{"formula": "CaGeS2", "sg": "P2_1/m, No. 11", "case": "start: r²SCAN", "xc": "G0W0 from r2SCAN", "minimum direct band gap E_g (G0W0 on r2SCAN) [eV]": 1.96, "difference between the direct and fundamental band gaps (G0W0 from r2SCAN) [eV]": 0.00}
{"formula": "Ga2Mo", "sg": "I4/mmm, No. 139", "xc": "r²SCAN", "magnetization M [μ_B/atom]": 0.0}
{"formula": "TiNb2C3", "sg": "P-3m1, No. 164", "case": "at the lattice parameters of Hf2TiC3", "xc": "vdW-DF2", "density of states within about 0.2 eV of the Fermi energy [states/eV per atom]": 0.413}
{"formula": "Ti2NdLiO6", "sg": "Pmc2_1, No. 26", "xc": "PBEsol", "volume per atom [Å^3/atom]": 11}
{"formula": "iridium trioxide (IrO3)", "sg": "R-3c, No. 167", "xc": "r2SCAN+rVV10", "density ρ [g/cm^3]": 9.53, "E_hull (compound itself excluded from the hull) [meV per atom]": 103, "E_coh [eV/atom]": 4.69, "DOS at E_F [per eV per atom]": 0.43}
{"formula": "BiGaO3", "sg": "P4mm", "xc": "r2SCAN, at 0 K, by one route", "spontaneous polarization P_s [μC/cm2]": 152.3}
{"formula": "LiRh2Ge", "sg": "Fm-3m", "xc": "r²SCAN", "E_f [eV/atom]": -0.7}
{"formula": "PtScGe", "sg": "P-6m2, No. 187", "xc": "r²SCAN", "magnetization M [μ_B/atom]": 0.0}
{"formula": "AlGaLi", "sg": "P6_3/mmc, No. 194", "xc": "PET-OMAD-S (machine-learned potential)", "lowest q = 0 optical phonon frequency ν_opt (minus sign if imaginary) [cm-1]": 31.46}
{"formula": "TaHfSi", "sg": "Fmmm, No. 69", "xc": "r²SCAN", "density ρ [g/cm^3]": 12.58, "E_coh [eV/atom]": 7.03, "DOS at E_F [per eV per atom]": 0.50}
{"formula": "Tc2WHf", "sg": "Fm-3m, No. 225", "xc": "r²SCAN", "minimum over directions of the r2SCAN phonon-limited resistivity ρ at 300 K [μΩ cm]": 10.08, "r2SCAN electrical resistivity anisotropy ratio (max/min)": 1, "r2SCAN electron-phonon resistivity at 77 K in the Ziman approximation [μΩ cm]": 1.29, "temperature coefficient of the phonon-limited resistivity at 300 K in r2SCAN [% per K]": 0.37, "Drude relaxation time at 300 K (r2SCAN) [fs]": 31.6, "ħω_p (r²SCAN) [eV]": 3.92}
{"formula": "TaCs3Te4", "sg": "R3c, No. 161", "xc": "PBE", "magnetization M [μ_B/atom]": 0.0}
{"formula": "silver copper sulfide (AgCuS)", "sg": "Cmcm, No. 63", "case": "(130) slab", "xc": "the study of adsorption in HSE06+D4 (starting from r2SCAN's structures)", "HSE06+D4 adsorption energy of hydrogen [eV]": 1.05}
{"formula": "V3CP", "sg": "Cmcm, No. 63", "xc": "r²SCAN", "E_f [eV/atom]": -0.8}
{"formula": "BaY2PdO5", "sg": "P4/mbm", "xc": "r²SCAN", "theoretical minimum direct band gap [eV]": 2.64}
{"formula": "MoS2, doped with 10^19 cm⁻³ Nb, grown at 475 °C with anion share 0.1", "xc": "HSE06 defect energies with mass action", "log10 hole carrier concentration (cm-3)": 17.91, "supersaturation (μ − μ_sat) [eV]": -0.0599}